Calculated properties

K vacancy in KHfS2F (space group P21/m) was studied in r2SCAN with HSE06 band edges (remark: further charges may be stable), where its (0/−) level relative to the valence band maximum equals 0.70 eV and its (0/−) level's depth below the conduction band minimum equals 2.04 eV.
Within DFT (r2SCAN), the C_O-Sn_In complex in cubic indium(III) oxide (remark: at or just beyond a band edge in HSE06) is found to have a (0/−) level relative to the valence band maximum of 2.06 eV.
Within r2SCAN with HSE06 band edges, Ga_La in NaLaGa4S8 (space group Fddd, orthorhombic) (Wyckoff site 8b, x = 0.12, y = 0.12, z = 0.62) (remark: further charges may be stable) is found to have a (4+/2+) level relative to the valence band maximum of 0.25 eV, a (4+/2+) level's depth below the conduction band minimum of 2.97 eV, a (2+/0) level relative to the valence band maximum of 0.90 eV, a (2+/0) level's depth below the conduction band minimum of 2.32 eV, a (0/−) level relative to the valence band maximum of 1.77 eV and a (0/−) level's depth below the conduction band minimum of 1.45 eV.
Nb vacancy in NbRhGe (space group F-43m) was studied in hybrid DFT (HSE06), where its (+/−) level relative to the valence band maximum equals 0.92 eV, its (+/−) level's depth below the conduction band minimum equals 0.42 eV, its (−/2−) level relative to the valence band maximum equals 0.95 eV, its (−/2−) level's depth below the conduction band minimum equals 0.39 eV, its (2−/3−) level relative to the valence band maximum equals 1.13 eV and its (2−/3−) level's depth below the conduction band minimum equals 0.22 eV.
In_Cd in ordered Cd0.75Zn0.25S (space group P-43m, cubic) was studied in r2SCAN with HSE06 band edges, where its (+/0) level relative to the valence band maximum equals 2.30 eV and its (+/0) level's depth below the conduction band minimum equals 0.03 eV.
Within r2SCAN with HSE06 band edges, H_i in RbLiHfS3 (space group Cmcm, orthorhombic) is found to have a (+/−) level relative to the valence band maximum of 1.97 eV and a (+/−) level's depth below the conduction band minimum of 0.54 eV.
Interstitial Ru in alpha-Al2O3 (space group R-3c) was studied in DD-RSH-CAM (remark: further charges may be stable), where its (3+/2+) level relative to the valence band maximum equals 2.94 eV, its (3+/2+) level's depth below the conduction band minimum equals 7.12 eV, its (2+/+) level relative to the valence band maximum equals 6.78 eV and its (2+/+) level's depth below the conduction band minimum equals 3.28 eV.
The Sb_Si-F_i complex in zincblende Si0.5Ge0.5 (space group F-43m, cubic) (ordered arrangement of the alloy atoms) was studied in DFT (r2SCAN) (remark: Sb_Si–F_i(+2) can rearrange into a lower defect; at or just beyond a band edge in HSE06), where its (2+/0) level relative to the valence band maximum equals -0.27 eV.
Within hybrid DFT (HSE06), O_Sb in La3SbO3 (space group C2/m, monoclinic) is found to have a (+/0) level relative to the valence band maximum of 0.51 eV and a (+/0) level's depth below the conduction band minimum of 0.79 eV.
Within hybrid DFT (HSE06), Va_Sr in Sr2MgTeO6 (space group C2/m, monoclinic) (remark: further charges may be stable) is found to have a (+/−) level relative to the valence band maximum of 0.70 eV, a (+/−) level's depth below the conduction band minimum of 3.88 eV, a (−/2−) level relative to the valence band maximum of 0.77 eV and a (−/2−) level's depth below the conduction band minimum of 3.81 eV.
Sb_Sn in In2SnO5 (space group Cmcm, orthorhombic) was studied in r2SCAN with HSE06 band edges, where its (+/0) level relative to the valence band maximum equals 2.89 eV and its (+/0) level's depth below the conduction band minimum equals 0.03 eV.
Zr_Sr in SrZr4(PO4)6 (space group R-3, rhombohedral) was studied in hybrid DFT (HSE06), where its (2+/+) level relative to the valence band maximum equals 3.34 eV, its (2+/+) level's depth below the conduction band minimum equals 3.07 eV, its (+/0) level relative to the valence band maximum equals 4.35 eV, its (+/0) level's depth below the conduction band minimum equals 2.06 eV, its (0/−) level relative to the valence band maximum equals 6.03 eV and its (0/−) level's depth below the conduction band minimum equals 0.38 eV.
Within r2SCAN with HSE06 band edges, Ge vacancy in CdZnGe2P4 (space group I-4) (site 2d at 0 0.5 0.75) is found to have a (2+/0) level relative to the valence band maximum of 0.27 eV, a (2+/0) level's depth below the conduction band minimum of 1.58 eV, a (0/2−) level relative to the valence band maximum of 1.61 eV and a (0/2−) level's depth below the conduction band minimum of 0.23 eV.
Si_O in cubic yttria (space group Ia-3, cubic) was studied in r2SCAN with HSE06 band edges, where its (4+/3+) level relative to the valence band maximum equals 3.25 eV, its (4+/3+) level's depth below the conduction band minimum equals 2.40 eV, its (0/2−) level relative to the valence band maximum equals 4.81 eV and its (0/2−) level's depth below the conduction band minimum equals 0.85 eV.
Within r2SCAN+rVV10 with HSE06 band edges, Ni_Cd in Ag2CdSiTeSe3 (space group Cm, monoclinic) is found to have a (0/−) level relative to the valence band maximum of 0.81 eV and a (0/−) level's depth below the conduction band minimum of 0.40 eV.
Within r2SCAN+rVV10 with HSE06 band edges, Va_Te in Cu3Ga3Te4Se2 (space group C2, monoclinic) (multiplicity 4, Wyckoff letter c, fractional position 0.17, 0.26, 0.17) (remark: further charges may be stable) is found to have a (0/2−) level relative to the valence band maximum of 0.88 eV and a (0/2−) level's depth below the conduction band minimum of 0.43 eV.
Within hybrid DFT (HSE06), Va_F in SrTaF7 (space group P21/m, monoclinic) (2e site (0.65, 0.25, 0.05)) (remark: further charges may be stable) is found to have a (+/0) level relative to the valence band maximum of 6.42 eV and a (+/0) level's depth below the conduction band minimum of 1.42 eV.
B on Mg's site next to interstitial H in MgO (space group Fm-3m) was studied in PBE0, where its (2+/0) level relative to the valence band maximum equals 3.70 eV.
Va_Cu in silver copper sulfide (space group Cmcm, orthorhombic) was studied in hybrid DFT (HSE06), where its (0/−) level relative to the valence band maximum equals 0.04 eV and its (0/−) level's depth below the conduction band minimum equals 0.98 eV.
Va_Se in wurtzite zinc selenide was studied in hybrid DFT (HSE06), where its (2+/0) level relative to the valence band maximum equals 1.41 eV and its (2+/0) level's depth below the conduction band minimum equals 1.04 eV.
The S_O-Zn_Ga complex in monoclinic gallium(III) oxide was studied in PBE0, where its (3+/+) level relative to the valence band maximum equals 2.12 eV and its (+/−) level relative to the valence band maximum equals 2.35 eV.
Va_O in KTP-type potassium germanyl phosphate (position 4a, x/a = 0.23, y/b = 0.55, z/c = 0.69) was studied in hybrid DFT (HSE06), where its (2+/0) level relative to the valence band maximum equals 3.13 eV, its (2+/0) level's depth below the conduction band minimum equals 2.51 eV, its (0/−) level relative to the valence band maximum equals 4.37 eV, its (0/−) level's depth below the conduction band minimum equals 1.27 eV, its (−/2−) level relative to the valence band maximum equals 4.52 eV and its (−/2−) level's depth below the conduction band minimum equals 1.12 eV.
The N_O-Si_Hf complex in monoclinic hafnia was studied in PBE0 (remark: N_O–Si_Hf(+4) has rearranged away from the named sites), where its (4+/3+) level relative to the valence band maximum equals 1.41 eV.
Within hybrid DFT (HSE06), N_Se in Cu2MoSe4 (space group P-42m, tetragonal) is found to have a (0/−) level relative to the valence band maximum of 0.45 eV and a (0/−) level's depth below the conduction band minimum of 0.90 eV.